{"compound": "Sr2AgGa4Al3 intermetallic", "space_group": "P-4m2", "method": "r²SCAN", "reflectance (450 nm) [%]": 58, "reflectance (550 nm) [%]": 54, "reflectance (633 nm) [%]": 51, "reflectance (650 nm) [%]": 51}
{"compound": "MnB4 (manganese boride)", "space_group": "Pnnm", "system": "temperature: 600 K", "method": "r²SCAN", "cubic forces at classical thermal displacements percent of harmonic": 18, "four phonon percent of heat carrying phonons scattering": 9, "tunnelling percent of conductivity": 1}